At the PBE+U level, CdCoF₄ (Cmmm, orthorhombic) shows a volume of the unit cell (12 atoms) of 168.4 Å³ and a volume per atom of 14.04 Å³.
At the HSE level, Al₄Sb₃P (P4̄3m, cubic) shows a volume of the conventional unit cell of 214.9 Å³, a number of formula units Z of 1 and a volume per atom of 26.87 Å³.
According to r²SCAN, Ag₃BiO₃ (I4₁, tetragonal) has a unit-cell volume (Z = 16) of 1790 Å³.
According to r²SCAN, MgTi4C3N2 (P3m1) has a unit cell volume (10 atoms) of 104.5 Å³ and a volume per atom of 10.45 Å³.
At the r2SCAN+rVV10 level, Sc₂GeTe₄ (C2/m, monoclinic) shows a volume of the unit cell (Z = 2) of 413.8 Å³.
At the r²SCAN level, Be₂ZnHgSe₄ (I4̄, tetragonal) shows a unit-cell volume of 336.8 Å³ and a number of atoms in the cell of 16.
At the GGA-PBEsol level, Ta2WMoAl12 (Pmmm) shows a volume of the unit cell (16 atoms) of 244.4 Å³.
At the r2SCAN+rVV10 level, MoTe (P6₃/m, hexagonal) shows a volume of the conventional unit cell (Z = 18) of 947.2 Å³.